We ran r2SCAN on the Nb-Ni-Pt compound Nb8NiPt3 [C2/m] and found that its unit cell volume is 397.4 Å³ and its number of formula units Z is 2. We ran BEEF-vdW on NaIn(TeO3)2 [Pbca] and found that its cell volume V is 1278 Å³ and its number of atoms in the cell is 80. When the Mg-Ir-Al compound MgIr2Al [Fm-3m] is calculated with PW91, the volume of the conventional unit cell is 229.0 Å³, the number of atoms in the cell is 16 and the volume per atom is 14.31 Å³. We ran r2SCAN+D3(BJ)-ATM on Ca6Al2O (calcium aluminum oxide) [Fm-3m] and found that its unit cell volume is 944.1 Å³, its number of atoms in the cell is 36 and its volume per atom is 26.22 Å³. We ran HISS on Hf4C2GeZn [P-6m2] and found that its volume of the conventional unit cell (8 atoms) is 128.7 Å³. When Al4As3Bi [P-43m] is calculated with GAM, the unit-cell volume (8 atoms) is 212.0 Å³. We ran r2SCAN on Y12Ge5S28 [P1] and found that its unit cell volume is 969.8 Å³ and its number of formula units Z is 1. When InHCl [I4/mmm] is calculated with r2SCAN, the unit-cell volume (12 atoms) is 324.8 Å³. When LaNbO4 (lanthanum niobium oxide) [Cmc21] is calculated with HSE06, the conventional cell volume (24 atoms) is 326.0 Å³. When TlSnF3 (thallium tin fluoride) [R-3] is calculated with optB86b-vdW, the cell volume (hexagonal axes, 30 atoms) is 699.6 Å³. We ran r2SCAN+rVV10 on HgZn2Cl6 (mercury zinc chloride) [C2] and found that its conventional cell volume is 917.3 Å³ and its number of atoms in the cell is 36. We ran PET-OMat-S (machine-learned potential) on Ag2ZnSiS2Se2 [Fmm2] and found that its conventional cell volume (Z = 4) is 737.6 Å³. When ordered Cs0.5Li0.5H [Fd-3m] is calculated with r2SCAN, the volume of the conventional unit cell is 595.8 Å³ and the number of atoms in the cell is 32. We ran PET-OMat-S (machine-learned potential) on the Mn-Pt-Cu-Ag compound Mn4Pt2CuAg [C222] and found that its unit cell volume (16 atoms) is 238.3 Å³. When the Fe-Pt-Pd compound Fe3Pt2Pd [P4/mmm] is calculated with PET-OMat-S (machine-learned potential), the unit cell volume is 83.55 Å³ and the number of formula units Z is 1. We ran r2SCAN+rVV10 on UOI [C2/m] and found that its unit cell volume (24 atoms) is 667.9 Å³ and its volume per atom is 27.83 Å³. When La3GaBr3 (lanthanum gallium bromide) [Pm-3m] is calculated with r2SCAN+rVV10, the cell volume (Z = 1) is 227.7 Å³ and the volume per atom is 32.53 Å³. When the Co-Ni-Pt compound Co2Ni2Pt7 [P-1] is calculated with r2SCAN, the unit-cell volume is 153.2 Å³, the number of formula units Z is 1 and the volume per atom is 13.93 Å³. We ran r2SCAN+rVV10 on Sc5Sb4S [R-3m] and found that its cell volume (hexagonal axes, Z = 3) is 705.9 Å³. We ran PET-MAD-S 1.6 (machine-learned potential) on Si4Ge3Sn [Pm] and found that its conventional cell volume is 181.6 Å³, its number of formula units Z is 1 and its volume per atom is 22.70 Å³. We ran rVV10 on C24H12Cl4N4O2S8 [P-1] and found that its unit cell volume (54 atoms) is 686.4 Å³ and its volume per atom is 12.71 Å³. We ran r2SCAN on KBaRh4As4 (potassium barium rhodium arsenide) [Cmmm] and found that its volume of the unit cell is 426.2 Å³ and its number of formula units Z is 2. We ran r2SCAN on In2PBi [R3m] and found that its unit-cell volume (hexagonal axes) is 761.6 Å³ and its number of formula units Z is 6. When Cu3Au-type PtCu3 is calculated with PBE, the unit cell volume is 51.90 Å³ and the number of atoms in the cell is 4. We ran r2SCAN on V5S8 (vanadium sulfide) [C2/m] and found that its unit cell volume is 462.3 Å³, its number of formula units Z is 2 and its volume per atom is 17.78 Å³. We ran r2SCAN on Ta4Ge (tantalum germanide) [P1] and found that its volume of the conventional unit cell (65 atoms) is 1140 Å³. We ran PBEsol+U on Cd4STe3 [P3m1] and found that its volume of the conventional unit cell is 254.3 Å³ and its number of formula units Z is 1. We ran MACE-MPA-0+D3(BJ) (machine-learned potential) on InGa3Se2S2 [P3m1] and found that its conventional cell volume (8 atoms) is 197.5 Å³. We ran MS-PBEl on YZn2Al [P63/mmc] and found that its volume of the conventional unit cell is 152.0 Å³ and its number of atoms in the cell is 8. When Sb2S3 [P21/m] is calculated with r2SCAN+rVV10, the cell volume is 250.2 Å³, the number of atoms in the cell is 10 and the volume per atom is 25.02 Å³. We ran r2SCAN+rVV10 on SrAsBr [P4mm] and found that its cell volume V (Z = 4) is 329.2 Å³. We ran PBEsol on Pd3CuAg2O6 (palladium copper silver oxide) [P2/m] and found that its volume of the unit cell (12 atoms) is 152.6 Å³.